formula; space group; theory; result
tetragonal GaAl₂Sb₃; I-4m2, tetragonal; LDA; "cell volume V (12 atoms) 338.3 Å³; volume per atom 28.19 Å³"
Na2Ba6Si4O15; P21/c; r²SCAN; cell volume V (54 atoms) 823.0 Å³
cubic Sc₂OsZn; Fm-3m, cubic; r²SCAN; cell volume V (16 atoms) 274.9 Å³
cubic TbIn₂Ga; Fm-3m, cubic; GGA-PBEsol; "cell volume V 378.0 Å³; number of atoms in the cell 16"
trigonal Mg₃H₄O; P3m1, trigonal; r²SCAN+rVV10; "cell volume V (8 atoms) 84.24 Å³; volume per atom 10.53 Å³"
ZrTi3Si2Ge2; Pmm2; PET-OMAD-S (machine-learned potential); "cell volume V 126.4 Å³; number of atoms in the cell 8"
cubic Mo; Im-3m, cubic; MEAM (force field); cell volume V (2 atoms) 31.15 Å³
monoclinic Er₂Si₂O₇; P2₁/c, monoclinic; r²SCAN; cell volume V (Z = 2) 276.8 Å³
trigonal Rb₂Gd₂Te₃S; P3m1, trigonal; r²SCAN+rVV10; cell volume V (8 atoms) 277.2 Å³
monoclinic Mn₃RuGaSb₅; C2/m, monoclinic; r²SCAN+rVV10; cell volume V (Z = 4) 829.2 Å³
hexagonal ErV₂; P6/mmm, hexagonal; MS-PBEl; "cell volume V (3 atoms) 53.98 Å³; volume per atom 17.99 Å³"
LaGa2BO6; R32; MACE-MPA-0 (machine-learned potential); "cell volume V (hexagonal axes) 335.0 Å³; number of formula units Z 3"
rhombohedral Ge₇Sn₅; R3, rhombohedral; GGA-PBEsol; "cell volume V (hexagonal axes, Z = 3) 990.5 Å³; volume per atom 27.51 Å³"
tetragonal IrRu₂; I4/mcm, tetragonal; GGA-PBE; "cell volume V (12 atoms) 182.6 Å³; volume per atom 15.21 Å³"
orthorhombic MgGaAlO₄; Imma, orthorhombic; r²SCAN; cell volume V (Z = 4) 277.2 Å³
Lu16Cu15MnO48; P1; r²SCAN+U; "cell volume V 864.8 Å³; number of formula units Z 1; volume per atom 10.81 Å³"